First-principles data

ZrTiPt2Si2 (space group Pmc21), (010) surface, 7.4 Å film | PBEsol+DMFT | γ 15.360 mJ/(mol K²)
intermetallic MoPt (space group Pmma), +3.6% [010]/[001] shear strain | PBEsol+DMFT | γ 3.792 mJ/(mol K²)
intermetallic WRh4 (space group I4/m) | PBEsol+DMFT | γ 16.830 mJ/(mol K²)
V3ZrS5Te3 (space group P3m1), on the lattice of Hf3ZrS5Te3 | PBEsol+DMFT | γ 191.5 mJ/(mol K²)